Computed values

At the r²SCAN level, beta-Ge3N4 shows a cell volume V (Z = 2) of 172.6 Å³.
According to PBE, Mg2TmMn9 (P6_3/mmc) has a cell volume V (Z = 2) of 343.0 Å³ and a volume per atom of 14.29 Å³.